First-principles data

NaLi2CeBi2 (space group P-3m1, no. 164)
functional: r²SCAN+rVV10
Vzz(Na): -0.152 ×10²¹ V/m²
quadrupole asymmetry parameter for sodium: 0.00
magnitude of the Na quadrupole coupling constant: 0.382 MHz
highest zero-field quadrupole resonance frequency of the Na nuclei: 0.191 MHz
Vzz(Li): 0.035 ×10²¹ V/m²
quadrupole asymmetry parameter for lithium: 0.00

Cs4SnS4 (space group P4_2/nmc, no. 137)
functional: r²SCAN+rVV10
Vzz(S): 14.2 ×10²¹ V/m²
quadrupole asymmetry parameter for sulfur: 0.13
magnitude of the S quadrupole coupling constant: 23.8 MHz
highest zero-field quadrupole resonance frequency of the S nuclei: 11.9 MHz

C6H8Cl2CuN4 (space group P-1, no. 2)
functional: r²SCAN+rVV10
Vzz(Cu): -11.3 ×10²¹ V/m²
quadrupole asymmetry parameter for copper: 0.08
magnitude of the Cu quadrupole coupling constant: 60.3 MHz
highest zero-field quadrupole resonance frequency of the Cu nuclei: 30.2 MHz

K3LiTl2I6 (space group C2/m)
functional: r²SCAN+rVV10
Vzz(Li): 0.00 ×10²¹ V/m²
Vzz(Tl): 2.36 ×10²¹ V/m²
quadrupole asymmetry parameter for thallium: 0.11

ordered SrGe0.5Si0.5 (space group P2_1/m, no. 11)
functional: r2SCAN
Vzz(Ge): -10.6 ×10²¹ V/m²
quadrupole asymmetry parameter for germanium: 0.76
magnitude of the Ge quadrupole coupling constant: 50.5 MHz
highest zero-field quadrupole resonance frequency of the Ge nuclei: 8.01 MHz
Vzz(Si): -4.40 ×10²¹ V/m²
quadrupole asymmetry parameter for silicon: 0.79

Zr4C2SbTe (space group P-6m2, no. 187)
functional: r2SCAN
Vzz(Te): 10.7 ×10²¹ V/m²
quadrupole asymmetry parameter for tellurium: 0.00

Mg4B2S6O25 (space group P-3, no. 147)
functional: r2SCAN
Vzz(B): -0.89 ×10²¹ V/m²
quadrupole asymmetry parameter for boron: 0.00
magnitude of the B quadrupole coupling constant: 0.878 MHz
highest zero-field quadrupole resonance frequency of the B nuclei: 0.439 MHz
Vzz(S): 2.46 ×10²¹ V/m²
quadrupole asymmetry parameter for sulfur: 0.53

NiGa2O4 (space group Imma)
functional: r²SCAN+U
Vzz(Ni): 5.82 ×10²¹ V/m²
quadrupole asymmetry parameter for nickel: 0.06
magnitude of the Ni quadrupole coupling constant: 22.8 MHz
highest zero-field quadrupole resonance frequency of the Ni nuclei: 11.4 MHz

Ca2Ag3Ga2 (space group C2/m, no. 12)
functional: r2SCAN
Vzz(Ca): 1.08 ×10²¹ V/m²
quadrupole asymmetry parameter for calcium: 0.15
magnitude of the Ca quadrupole coupling constant: 1.06 MHz
highest zero-field quadrupole resonance frequency of the Ca nuclei: 0.227 MHz
Vzz(Ga): -2.62 ×10²¹ V/m²
quadrupole asymmetry parameter for gallium: 0.69

Mg2Ir5B2P (space group P4/mbm, no. 127)
functional: r2SCAN
Vzz(Mg): 1.09 ×10²¹ V/m²
quadrupole asymmetry parameter for magnesium: 0.00
magnitude of the Mg quadrupole coupling constant: 5.23 MHz
highest zero-field quadrupole resonance frequency of the Mg nuclei: 1.57 MHz
Vzz(B): -0.32 ×10²¹ V/m²
quadrupole asymmetry parameter for boron: 0.86

orthorhombic AgNO3
functional: r2SCAN
Vzz(Ag): 4.70 ×10²¹ V/m²
quadrupole asymmetry parameter for silver: 0.72
Vzz(N): -0.89 ×10²¹ V/m²
quadrupole asymmetry parameter for nitrogen: 0.35
magnitude of the N quadrupole coupling constant: 0.438 MHz
highest zero-field quadrupole resonance frequency of the N nuclei: 0.367 MHz

La2Rh5SnB2 (space group P4/mbm, no. 127)
functional: r2SCAN
Vzz(La): 27.5 ×10²¹ V/m²
quadrupole asymmetry parameter for lanthanum: 0.24
magnitude of the La quadrupole coupling constant: 137 MHz
highest zero-field quadrupole resonance frequency of the La nuclei: 29.1 MHz
Vzz(Sn): 16.4 ×10²¹ V/m²
quadrupole asymmetry parameter for tin: 0.00